First-principles data

formula, symmetry, case, functional, remark, result
V1.75Nb0.25O5, C2/c, disordered solid solution, HSE06 hybrid DFT, -, calculated band gap in the presence of spin-orbit coupling 2.83 eV; calculated direct gap Eg^dir 3.06 eV; calculated Eg bowing factor -0.09 eV
LiGaP2Se6, P-31c, -, r2SCAN+rVV10, -, atomic volume 23.0 A^3/atom
α-quartz SiO2, P3221, Zr-Na pair (Zr_Si–Na_i), r2SCAN meta-GGA, the host may rearrange around Zr_Si–Na_i(-1), metastable (0/1-) level relative to the valence band maximum 5.32 eV
Ti3GeO8, P4122, -, r2SCAN meta-GGA, -, atomic volume 11.2 A^3/atom
La8RuRh2Ir, P2/m, -, r2SCAN meta-GGA, -, 4d orbital population per Rh atom (occupied states) 8.3; occupied Rh 4d band center relative to the Fermi level -2.86 eV; 5d orbital population per Ir atom (occupied states) 8.0; occupied Ir 5d band center relative to the Fermi level -3.00 eV
LiLaCl4, I41/a, -, r2SCAN+rVV10, -, atomic volume 24.4 A^3/atom
HgSc2S4, Fd-3m, -, r2SCAN shifted to the HSE06 gap, -, RI (long-wavelength limit) 2.69; high-frequency relative permittivity 7.26; refractive index at a wavelength of 589 nm 2.83; direct optical absorption onset E_onset at 1 μm⁻¹ 1.15 eV; calculated optical absorption onset relative to Eg 0.03 eV; direct optical absorption onset E_onset at 10 μm⁻¹ 3.21 eV
MnCo2Ru, P4/mmm, -, r2SCAN + SOC, -, orbital magnetic moment of cobalt with spins along c 0.074 Bohr magnetons; μ_orb of Co (spins ∥ a) 0.078 Bohr magnetons